{"formula": "cubic AgBC4N4 (silver tetracyanoborate)", "sg": "P-43m, cubic", "xc": "SCAN+rVV10", "unit-cell volume [Å³]": 184.5, "number of atoms in the cell": 10}
{"formula": "monoclinic BiSnAg2In", "sg": "C2/m, monoclinic", "xc": "MACE-MPA-0 (machine-learned potential)", "unit-cell volume (20 atoms) [Å³]": 526.6}
{"formula": "tetragonal Co2LaB2", "sg": "I4/mmm, tetragonal", "xc": "GGA-PBEsol", "unit-cell volume [Å³]": 128.0, "number of formula units Z": 2}
{"formula": "orthorhombic Cu2CaSr", "sg": "Amm2, orthorhombic", "xc": "DFT-LDA", "unit-cell volume [Å³]": 188.6, "number of atoms in the cell": 8, "volume per atom [Å³]": 23.57}
{"formula": "monoclinic SiSe2 (silicon diselenide)", "sg": "P2_1/c, monoclinic", "xc": "rVV10", "unit-cell volume [Å³]": 323.7, "number of formula units Z": 4}
{"formula": "hexagonal Al9VMg3Si5", "sg": "P-62m, hexagonal", "xc": "GGA-PBE", "unit-cell volume [Å³]": 312.8, "number of atoms in the cell": 18}
{"formula": "rock salt scandium antimonide", "sg": "Fm-3m, cubic", "xc": "GGA-PBE", "unit-cell volume (Z = 4) [Å³]": 203.4, "volume per atom [Å³]": 25.43}
{"formula": "trigonal AlGa2As3", "sg": "P3m1, trigonal", "xc": "r2SCAN+D3(BJ)-ATM+SOC", "unit-cell volume (6 atoms) [Å³]": 135.3}